DFT results

crystal	space group	method	result
Fe4ZrSc	F-43m, No. 216	the RPA on formation and cohesion (on r²SCAN's orbitals)	cohesive energy by the RPA 4.70 eV per atom
copper manganese arsenide	Pnma, No. 62	the RPA on formation and cohesion (on r²SCAN's orbitals)	cohesive energy by the RPA 3.11 eV per atom
Sr2Pb3O8	C2/m	the RPA on formation and cohesion (on r²SCAN's orbitals)	cohesive energy by the RPA 4.16 eV per atom; formation energy by the RPA -1.723 eV per atom
SbAsSe3	Pnma, No. 62	the RPA on formation and cohesion (on r²SCAN's orbitals)	cohesive energy by the RPA 2.71 eV per atom; formation energy by the RPA -0.18 eV per atom
2H-NbTe2	P63/mmc	the RPA on formation and cohesion (on r²SCAN's orbitals)	cohesive energy by the RPA 4.32 eV per atom; formation energy by the RPA -0.53 eV per atom